Simulation summary

| compound | method | remark | result |
|---|---|---|---|
| half-Heusler YPtSb(110) on cubic SrN2O6(110) | r2SCAN+rVV10 | - | work of interfacial separation 1.28 J/m²; minimum distance across the interface d_min 2.09 Å; interfacial dipole energy -0.306 eV |
| hexagonal TaSi2(0001) on orthorhombic Co2Si(101) | r2SCAN+rVV10 | - | work of interfacial separation 4.88 J/m²; minimum distance across the interface d_min 2.18 Å; ΔΦ (TaSi2 relative to Co2Si) -0.55 eV |
| TiN(001) deposited on W-terminated tungsten carbide-type WC(0001) | r2SCAN+rVV10 | - | work of separation (WoS) 2.56 J/m²; metal–substrate work of adhesion W_a (not exceeding 2σ_metal) 2.56 J/m²; wetting angle θ 64 °; interfacial distance 2.26 Å |
| cubic HoTl(110) on rhombohedral LiPb(01-12) | r2SCAN+rVV10 | - | work of interfacial separation 1.28 J/m²; minimum distance across the interface d_min 2.88 Å; ΔΦ (HoTl relative to LiPb) -0.000283 eV |
| Pm-3n Mo3Ga(100) on P42/mnm MnF2(100) | r2SCAN+rVV10 | this method failed a lab check: work of separation | work of interfacial separation 1.37 J/m² |
| P-3m1 SrZn2As2(10-11) on I4/mmm Sr4P2O(110) | r2SCAN+rVV10 | - | work of interfacial separation 0.92 J/m²; minimum distance across the interface d_min 2.30 Å; interfacial dipole energy 1.87 eV |
| Nb(110) deposited on TiAl-terminated antiperovskite-type Ti3AlC(001) | r2SCAN+rVV10 | - | work of separation (WoS) 3.31 J/m²; metal–substrate work of adhesion W_a (not exceeding 2σ_metal) 3.31 J/m²; wetting angle θ 70 °; interfacial distance 2.29 Å |
| cubic CaO(100) on scheelite-type CaZnF4(001) | r2SCAN+rVV10 | - | work of interfacial separation 0.890 J/m²; minimum distance across the interface d_min 1.95 Å; interfacial dipole energy -1.17 eV |
| P63/mmc Zr(0001) on I-42m Cu2WS4(001) | r2SCAN+rVV10 | this method failed a lab check: work of separation | work of interfacial separation 2.20 J/m² |
| tetragonal Sn(101) on hexagonal YB2(10-10) | r2SCAN+rVV10 | - | work of interfacial separation 2.21 J/m²; minimum distance across the interface d_min 2.27 Å; ΔΦ (Sn relative to YB2) -0.714 eV |
| tetragonal SrS2(112) on cubic Na2Se(110) | r2SCAN+rVV10 | - | work of interfacial separation 0.582 J/m²; minimum distance across the interface d_min 2.70 Å; interfacial dipole energy 0.194 eV |
| hexagonal YCuO2(11-22) on cubic BaZrO3(100) | r2SCAN+rVV10 | - | work of interfacial separation 1.94 J/m²; minimum distance across the interface d_min 2.05 Å; interfacial dipole energy 0.03 eV |
| P4/mmm CoPt(001) on Fm-3m ThGe(100) | r2SCAN+rVV10 | - | work of interfacial separation 3.37 J/m²; minimum distance across the interface d_min 2.46 Å; ΔΦ (CoPt relative to ThGe) 1.37 eV |
| rhombohedral AlF3(01-12) on cubic Ge(111), fit 3 | r2SCAN+rVV10 | - | work of interfacial separation 0.663 J/m²; minimum distance across the interface d_min 2.00 Å; interfacial dipole energy 1.44 eV |
| hexagonal VP(10-10) on Td-TaIrTe4(001) | r2SCAN+rVV10 | - | work of interfacial separation 0.570 J/m²; minimum distance across the interface d_min 2.72 Å; ΔΦ (VP relative to TaIrTe4) 0.284 eV |
| I4/mcm Ba3TiS5(001) on Pnnm CaCl2(010) | r2SCAN+rVV10 | - | work of interfacial separation 0.67 J/m²; minimum distance across the interface d_min 2.64 Å; interfacial dipole energy -2.31 eV |
| X1-La2SiO5(10-1) on cubic LaN(100) | r2SCAN+rVV10 | - | work of interfacial separation 0.75 J/m²; minimum distance across the interface d_min 2.40 Å; interfacial dipole energy 0.59 eV |
| tetragonal AlGaAs2(100) [zincblende (110)] on tetragonal Ga2AsP(100) [zincblende (110)] | r2SCAN+rVV10 | - | work of separation (WoS) 2.07 J/m²; closest atomic contact across the interface 2.37 Å; dipole at the interface -0.11 eV |
| Fm-3m NaCl(110) on P42/nmc Zn3P2(100), fit 3 | r2SCAN+rVV10 | - | work of interfacial separation 0.715 J/m²; minimum distance across the interface d_min 2.44 Å; interfacial dipole energy -1.62 eV |
| P6422 TaSi2(10-10) on Pm-3m SrTiO3(110) | r2SCAN+rVV10 | this method failed a lab check: work of separation | work of interfacial separation 1.95 J/m² |
| Zn(0001) deposited on molybdenum disilicide-type MoSi2(110) | r2SCAN+rVV10 | - | work of separation (WoS) 2.00 J/m²; metal–substrate work of adhesion W_a (not exceeding 2σ_metal) 1.15 J/m²; wetting angle θ 0 °; interfacial distance 2.37 Å |
| tetragonal Nb3Si(110) on cubic ScAl3(110), fit 2 | r2SCAN+rVV10 | - | work of interfacial separation 3.50 J/m²; minimum distance across the interface d_min 2.54 Å; ΔΦ (Nb3Si relative to ScAl3) 0.570 eV |
| fcc Au(111) on tetragonal Mo5Ge3(110) | r2SCAN+rVV10 | - | work of interfacial separation 2.93 J/m²; minimum distance across the interface d_min 2.69 Å; ΔΦ (Au relative to Mo5Ge3) 0.85 eV |
| tetragonal CuAl2(110) on C15 YNi2(111) | r2SCAN+rVV10 | - | work of interfacial separation 3.64 J/m²; minimum distance across the interface d_min 2.32 Å; ΔΦ (CuAl2 relative to YNi2) 0.900 eV |
| fcc Ni(100) on fcc Cu(100), fit 2 | r2SCAN+rVV10 | - | work of interfacial separation 4.78 J/m²; minimum distance across the interface d_min 2.48 Å; ΔΦ (Ni relative to Cu) 0.403 eV |
| P-3m1 TiS2(0001) on I-42m Cu2CdGeSe4(001) | r2SCAN+rVV10 | - | work of interfacial separation 0.442 J/m²; minimum distance across the interface d_min 2.26 Å; interfacial dipole energy 1.11 eV |
| tetragonal Mo5Si3(110) on trigonal GaAsO4(01-12) | r2SCAN+rVV10 | this method failed a lab check: work of separation | work of interfacial separation 1.89 J/m² |
| cubic ZrRh3(100) on orthorhombic Sb2Se3(100) | r2SCAN+rVV10 | this method failed a lab check: work of separation | work of interfacial separation 2.84 J/m² |
| Ag(111) on LaScO3(001) (orthorhombic perovskite structure) | r2SCAN+rVV10 | this method failed a lab check: a work of adhesion's change between two substrates | work of separation (WoS) 0.83 J/m²; metal–substrate work of adhesion W_a (not exceeding 2σ_metal) 0.83 J/m²; wetting angle θ 109 ° |
| I-42m Cu2ZnGeSe4(001) on Pm-3m BaSnO3(100) | r2SCAN+rVV10 | - | work of interfacial separation 0.854 J/m²; minimum distance across the interface d_min 1.95 Å; interfacial dipole energy -0.321 eV |
| tetragonal LiOH(001) on β-TeO3(01-12) | r2SCAN+rVV10 | - | work of interfacial separation 0.399 J/m²; minimum distance across the interface d_min 1.94 Å; interfacial dipole energy -3.00 eV |
| Fm-3m Al(111) on Fd-3m PrMg2(111) | r2SCAN+rVV10 | - | work of interfacial separation 2.02 J/m²; minimum distance across the interface d_min 2.81 Å; ΔΦ (Al relative to PrMg2) 0.88 eV |